crystal; space group; system; theory; computed Eg [eV]; measured
orthorhombic LiGaAlO2N; #36; -; hybrid DFT (HSE06); 4.36; -
trigonal Be4CdZn3Te8; #156; -; PBEsol0; 2.72; -
monoclinic TaPCl; #8; -; HSE06+D3(BJ); 0.00; -
rhombohedral Cs4STe; #166; -; DFT (r2SCAN); 2.15; -
tetragonal Zr2RuAu; #123; -; DFT (r2SCAN); 0.00; -
Sn3Se4; R-3m; sheet, 1 layer; hybrid DFT (HSE06); 0.00; -
LiAgIn2Se4; Ama2; -; DFT (r2SCAN); 0.00; -
B2 CuSc; -; -; DFT (LDA); 0.00; band gap 0 eV (CsCl type, a metal, no gap)